Calculated properties

[r2SCAN+U+rVV10] TlMoH₂Cl₈ (space group P-1): spontaneous magnetization = 0.043 T
[HISS] VSb₂ (space group I4/mcm), on the lattice of FeSb2: D(E) averaged from about 0.2 eV below to about 0.2 eV above EF = 0.404 states/eV per atom
[r2SCAN] TaNb₂Ru (space group P4/mmm): absorptive part of the interband relative permittivity at 0.5 eV = 80, absorptive part of the interband relative permittivity at 0.75 eV = 72, absorptive part of the interband relative permittivity at 1 eV = 54, absorptive part of the interband relative permittivity at 1.25 eV = 43, absorptive part of the interband relative permittivity at 1.5 eV = 38, absorptive part of the interband relative permittivity at 2 eV = 26
[HSE06] BaNbAuAs2 (space group I-4m2): calculated energy band gap = 0.0 eV